Task: estimate the HSE06 result for hexagonal beryllium nitride (biaxial ε_∥ = +1.2%, (0001) plane).
Answer: lowest optical phonon at the zone centre (negative if imaginary) 232.2 cm⁻¹

Q: What does HSE06 give for R-niobium(V) oxide (uniaxial strain ∥ [001]: -3%, transverse dimensions constant) (remark: doubtful)?
A: The lowest optical phonon at the zone centre (negative if imaginary) is 111.9 cm⁻¹.

Q: What does RPA@r²SCAN give for HfRu₂Cu (space group P4/mmm, No. 123)?
A: The energy of formation is -0.20 eV/atom.

Q: What does HSE06 give for ZnNiSnO(PO₄)₂ (space group Pnma, No. 62)?
A: The sizes of the largest moments within atomic spheres (Ni) is 1.74 μB.

Task: estimate the r2SCAN result for stannite Cu₂HgGeS₄.
Answer: nearest neighbours (Ge–S) 2.25 Å, nearest neighbours (Cu–S) 2.30 Å and nearest neighbours (Hg–S) 2.57 Å

Q: What does r2SCAN give for HfNbSi (space group P4/nmm, No. 129)?
A: The colour CIELAB (L*) is 76, the colour CIELAB (a*) is 3, the colour CIELAB (b*) is -3 and the colour CIELAB (C*) is 4.

Task: estimate the revTPSS result for TiPdIrAu (space group I4̄m2, No. 119) (remark: doubtful: it includes the strain energy of another functional's geometry).
Answer: energy of formation -0.47 eV/atom

Q: What does r²SCAN+rVV10 give for CuCd₂GaTe₄ (space group I4̄2m, No. 121) (at T = 300 K)?
A: The lattice thermal conductivity is 4.3 W/(m K), the isotopically pure lattice thermal conductivity is 4.3 W/(m K), the lattice thermal conductivity in 100 nm grains is 2.3 W/(m K), the lattice thermal diffusivity is 3.3 mm²/s, the isochoric heat capacity is 1.31 MJ/(m³ K) and the heat capacity weighted anharmonic linewidth percent of frequency is 1.8.

Task: estimate the r²SCAN with HSE06 band edges result for a F dopant on a Se site in Zn₃Se₂S (space group Cc, No. 9) (Wyckoff position 4a (0.38, 0.25, 0.63)).
Answer: transition level above valence band (+1/-1) 2.09 eV and transition level below conduction band (+1/-1) 0.58 eV

Task: estimate the r²SCAN+rVV10 result for PbInI₂Cl (space group Cmcm, No. 63).
Answer: theoretical least direct gap 2.45 eV and theoretical band gap with spin-orbit coupling 1.72 eV

Q: What does PBEsol give for Cd₄SnSe₅ (space group R3̄m, No. 166) (remark: doubtful)?
A: The density of states within about 0.2 eV of the Fermi level is 0.127 states/eV per atom.

Q: What does MACE-MPA-0 (machine-learned potential) give for CrNi₆As (space group P4/mmm, No. 123) (remark: without LO-TO splitting)?
A: The top optical phonon is 249 cm-1.

Task: estimate the r2SCAN result for CaPd5Au2 (space group I4/mmm).
Answer: plasma frequency 4.39 eV, rms Fermi velocity 4.73 ×10⁵ m/s, resistivity times mean free path 14.4 ×10⁻¹⁶ Ω m², lowest plasma frequency 4.37 eV, highest plasma frequency 4.42 eV and resistivity times mean free path along best axis 13.7 ×10⁻¹⁶ Ω m²

Task: estimate the r2SCAN result for CaSc₂HfO₆ (space group R3, No. 146).
Answer: largest longitudinal e 0.79 C/m², largest longitudinal d 3.9 pC/N, largest shear d 5.0 pC/N, size of hydrostatic d 2.9 pC/N, largest longitudinal g 25.4 mV m/N and largest thickness coupling k2 1.8 %

Q: What does r2SCAN give for InGa4Al (space group C2/m)?
A: The width of hyperbolic range is 0.00 eV and the mean interband ε2 from 800 to 2500 nm is 64.

Task: estimate the r²SCAN+rVV10 result for Na₃OsCl₈ (space group C222, No. 21).
Answer: distance to the next valence band of its spin 0.00 eV

Q: What does r2SCAN give for ScTi₃ (space group P6₃/mmc, No. 194)?
A: The spin polarisation at Fermi level is 1 %.

Q: What does r²SCAN+U give for KCrF₄ (space group Cmcm, No. 63)?
A: The mean electron mass is 1.40 m_e.

Task: estimate the r²SCAN+DMFT at 600 K with a fixed double counting result for TiVS₂ (space group P3̄m1, No. 164) (double counting: fixed, kelvin: 600).
Answer: magnetic ions' share of the states at the poorer edge of the gap by DMFT, taken as 0 if there is no gap or a wide band sets it 0.00 %

Q: What does r2SCAN give for the (101) surface of Si₂BAs (space group I4̄2d, No. 122) (terminated by half a plane of Si over As)?
A: The mean surface energy is 1.50 J/m² and the mean tensile surface stress averaged over directions is 2.8 N/m.

Q: What does PBEsol+DMFT give for manganese aluminum (space group P4/mmm, No. 123) (uniaxial strain ∥ [001]: -2.25%, transverse dimensions constant)?
A: The largest lasting moment of a d shell in the paramagnet is 2.163 μB and the largest instantaneous moment of a d shell is 2.690 μB.

Task: estimate the r2SCAN result for Pd₆Au₂Sn (space group P4₂/mnm, No. 136).
Answer: energy of formation -0.25 eV/atom

Task: estimate the r2SCAN result for NaTaO₂ (space group P6₃/mmc, No. 194).
Answer: hole mass (in the ab plane) 0.63 m_e and hole mass (along c) 0.99 m_e

Task: estimate the HSE06 result for Ti₆AlGa₂N₃ (space group C2/m, No. 12) (ordering with C2/m symmetry, 33% of pairs unlike).
Answer: density of states within about 0.4 eV of the Fermi level 0.318 states/eV per atom